DFT results

When Ta₃Pt₄ intermetallic [I4/mmm] is calculated with MACE-MPA-0 (machine-learned potential), the unit-cell volume (Z = 2) is 232.7 Å³.
We ran PET-OMat-S (machine-learned potential) on ZnTe (zinc telluride) [R3m] and found that its unit cell volume (hexagonal axes, 18 atoms) is 532.1 Å³.
We ran optB86b-vdW on Li2SnO2 [P21/m] and found that its unit cell volume is 137.5 Å³, its number of atoms in the cell is 10 and its volume per atom is 13.75 Å³.
We ran r2SCAN on NbAu2 [I4/mmm] and found that its unit-cell volume is 104.8 Å³, its number of atoms in the cell is 6 and its volume per atom is 17.46 Å³.
When GeMo₂O₈ [Pnnm] is calculated with HSE06, the volume of the conventional unit cell is 353.1 Å³ and the number of formula units Z is 2.
We ran r²SCAN+rVV10 on Mg₂I₃Br [C2/m] and found that its unit cell volume is 789.4 Å³ and its number of formula units Z is 4.
We ran r2SCAN on Pd7PtCu4 [P-1] and found that its unit-cell volume (Z = 1) is 167.2 Å³ and its volume per atom is 13.93 Å³.
When PbHfO₃ (lead hafnium oxide) [R3c] is calculated with r2SCAN, the volume of the conventional unit cell (hexagonal axes) is 426.3 Å³ and the number of formula units Z is 6.
We ran r2SCAN on Sr₃Sc₂O₆ (strontium scandium oxide) [I4/mmm] and found that its conventional cell volume is 330.2 Å³, its number of atoms in the cell is 22 and its volume per atom is 15.01 Å³.
We ran r2SCAN on Ga4AlP2As3 [I-4m2] and found that its volume of the conventional unit cell is 434.9 Å³ and its number of atoms in the cell is 20.
When HfTa2W2C5 [Imm2] is calculated with PET-OMat-S (machine-learned potential), the volume of the unit cell (Z = 2) is 222.7 Å³.
We ran PBE+D4 on Ga₄Al₃N₄As₃ [Cm] and found that its unit cell volume is 426.2 Å³, its number of atoms in the cell is 28 and its volume per atom is 15.22 Å³.